CrNa₂N₂ (space group I2₁2₁2₁) was studied in r²SCAN+rVV10, where its density equals 3.31 g/cm3, its formation energy with respect to competing phases equals 142 meV/atom, its energy of cohesion equals 3.51 eV/atom and its density of states at the Fermi level equals 0.20 per eV per atom.

Within DFT-PBEsol, Ni₉Ti₂Hf (space group P6₃/mmc) is found to have a density of 9.52 g/cm3 and a density of states at the Fermi level of 0.29 per eV per atom.